First-principles data

[r2SCAN] Hf₅Tc₂Ni₃Sb₅ [No. 5]: volume = 19.8 Å³ per atom
[RPBE] γ-TiCu (100), 9.4 Å thin film: work function = 3.44 eV
[PBEsol] LaCoH₃ [No. 63]: volume = 10.6 Å³ per atom
[PBEsol] wurtzite SiGe [No. 186], +2.4% isotropic strain within the (0001) plane: volume = 22.1 Å³ per atom